crystal; symmetry; functional; result
AgInSbSe4; #74; r²SCAN+rVV10; "mean Bader charge (Ag) 0.36 e; mean Bader charge (In) 1.25 e; mean Bader charge (Sb) 1.12 e; mean Bader charge (Se) -0.68 e"
Rb2CeNdSe4; #10; r²SCAN+rVV10; "mean Bader charge (Rb) 0.79 e; mean Bader charge (Ce) 1.82 e; mean Bader charge (Nd) 1.89 e; mean Bader charge (Se) -1.32 e"
silicon(IV) sulfide; #14; r²SCAN+rVV10; "mean Bader charge (Si) 2.69 e; mean Bader charge (S) -1.34 e"
C16H15NO3S; #2; r²SCAN+rVV10; "mean Bader charge (C) 0.05 e; mean Bader charge (H) 0.10 e; mean Bader charge (O) -1.30 e; mean Bader charge (N) -1.41 e; mean Bader charge (S) 3.12 e"
C14H28CuN2O12S2; #2; r²SCAN+rVV10; "mean Bader charge (N) -1.17 e; mean Bader charge (H) 0.33 e; mean Bader charge (Cu) 1.33 e; mean Bader charge (C) 0.01 e; mean Bader charge (O) -1.36 e; mean Bader charge (S) 4.06 e"
NbNi15Sb4; #123; r²SCAN; "mean Bader charge (Nb) 1.28 e; mean Bader charge (Ni) -0.16 e; mean Bader charge (Sb) 0.27 e"
Y2IrPt3Al4; #115; r²SCAN; "mean Bader charge (Y) 1.83 e; mean Bader charge (Ir) -2.22 e; mean Bader charge (Pt) -3.04 e; mean Bader charge (Al) 1.92 e"
Fr2TlYbF6; #225; r²SCAN; "mean Bader charge (Fr) 0.93 e; mean Bader charge (Tl) 0.88 e; mean Bader charge (Yb) 2.29 e; mean Bader charge (F) -0.84 e"
BiNiSe; #198; r²SCAN; "mean Bader charge (Bi) 0.56 e; mean Bader charge (Ni) 0.09 e; mean Bader charge (Se) -0.66 e"
Sc3AuC; #221; r²SCAN; "mean Bader charge (Sc) 1.62 e; mean Bader charge (Au) -2.53 e; mean Bader charge (C) -2.32 e"
Pr2Bi; #139; r²SCAN+rVV10; "mean Bader charge (Pr) 0.90 e; mean Bader charge (Bi) -1.80 e"
Cs2NaMnF6; #12; r²SCAN+U; "mean Bader charge (Cs) 0.92 e; mean Bader charge (Na) 0.90 e; mean Bader charge (Mn) 2.03 e; mean Bader charge (F) -0.80 e"
URhSn; #189; r²SCAN; "mean Bader charge (U) 1.42 e; mean Bader charge (Rh) -1.28 e; mean Bader charge (Sn) -0.13 e"
Sr3NiIn3; #12; r²SCAN; "mean Bader charge (Sr) 1.30 e; mean Bader charge (Ni) -0.88 e; mean Bader charge (In) -1.01 e"
NbPdAl; I4mm; r²SCAN; "mean Bader charge (Nb) 0.37 e; mean Bader charge (Pd) -1.47 e; mean Bader charge (Al) 1.10 e"
KAg5Cl8; P-1; r²SCAN+rVV10; "mean Bader charge (K) 0.89 e; mean Bader charge (Ag) 0.71 e; mean Bader charge (Cl) -0.56 e"